Calculated properties

r²SCAN+U, with HSE06's ε∞ gives MnV5O12 (manganese vanadium oxide) [P2/c] a highest vibration at Γ, with the longitudinal shift of 850 cm⁻¹ and a largest principal refractive index of 2.91.